Computed values

compound	space group	system	method	single-grain lattice thermal conductivity κl (a axis, 100 nm grain) [W/(m K)]	intragranular κ_lat along the b axis (grain size 100 nm) [W/(m K)]	κL along c in a single 100 nm grain [W/(m K)]
Sr4SbAsO	I4mm, #107	evaluated at temperature T = 600 K	r2SCAN+rVV10	0.99	0.99	0.63